Computed values

crystal, symmetry, functional, remark, result
CuFeSe₂, P4̄2m, r2SCAN meta-GGA, -, net magnetic moment 0.0 μB per atom
CaFe2O4-type BaGd₂O₄, -, HSE06 hybrid DFT, -, computed band gap 4.7 eV
Rh7Al, Fm-3m, WC, -, formation energy -0.3 eV per atom
Ca2Rh3, Immm, optB88-vdW, doubtful: it includes the strain energy of another functional's geometry, formation energy -0.4 eV per atom
Ta2Nb3B6, Cmmm, r2SCAN meta-GGA, -, colour CIELAB (L*) 77; colour CIELAB (a*) 0.00; colour CIELAB (b*) 5; colour CIELAB (C*) 5
AlYSn2, I4/mmm, r2SCAN+D3(BJ)+SOC, -, formation energy -0.4 eV per atom
RhPdGa₂, C2/m, r2SCAN meta-GGA, -, elastic constant (C11) 255 GPa; elastic constant (C12) 137 GPa; elastic constant (C13) 125 GPa; elastic constant (C22) 225 GPa; elastic constant (C23) 160 GPa; elastic constant (C33) 272 GPa
Hf₅MoNi₄, P4/mmm, HISS, -, density of states within about 0.2 eV of the Fermi level 0.559 states/eV per atom
ZnMn2O4, I41/amd, RPBE, -, highest phonon at Γ with LO-TO splitting 655 cm⁻¹
VRh in contact with diamond (110), -, r2SCAN meta-GGA, -, interface energy 3.07 J/m²
CaMo₂O₄, Pmmn, r2SCAN+U, -, volume 13 Å³ per atom
Ba2Ge, Pnma, r2SCAN meta-GGA, -, mean electron effective mass 0.34 electron masses